Calculated properties

r2SCAN predicts that Ir2NiFe (I-4m2) has a mean ε2 over 800–2500 nm (interband only, no Drude term) of 64.
r2SCAN gives GaCuPdNi (I-4m2) an ε1 at 633 nm of -6.4 and an imaginary dielectric function ε2(633 nm) of 16.
r²SCAN+rVV10 predicts that a (101)-oriented surface of Ba2GeSb4S10 (P4_2/mbc) (outermost layer S, subsurface a half layer of Ba, a half layer of S, a half layer of Ba, SbS, Sb and SbS) has a scalar surface stress ½ Tr f (positive if tensile) of -0.2 N/m.
r2SCAN predicts that ordered YIr2Sn0.5Ge1.5 (P-4m2) has a 400–700 nm absorption cross section per volume of a sphere in water in the small-particle limit of 17 μm²/μm³ and a 700–1350 nm absorption cross section per volume of a sphere in water in the small-particle limit of 5.8 μm²/μm³.
non-SCC DFTB (tight binding) gives SiO2 (silica) (P6_322) (+2.4% uniaxial strain along [0001], other dimensions held) a lowest zone-center optical phonon frequency (negative if imaginary) of 43.70 cm-1.
r2SCAN predicts that Nb2NiAs (P21/m) has a calculated density of 8.63 g/cm3, an energy above the convex hull of competing phases of 3 meV atom⁻¹, an atomisation energy per atom of 5.62 eV atom⁻¹ and a N(EF) of 0.58 per eV per atom.
HSE06 gives C8H12CdCl2N6O6 (P-1) a calculated electronic band gap of 4.0 eV.
HSE06 gives KGaPo2 (I4/mcm) a ΔEf of -0.7 eV atom⁻¹.